crystal, space group, method, result
CuZn, "P6̄m2, #187", r2SCAN+rVV10, volume of the conventional unit cell (2 atoms) 24.64 Å³
Cd₂Si₂P₃As, "C2, #5", DFT-HSE06, volume of the conventional unit cell (16 atoms) 349.6 Å³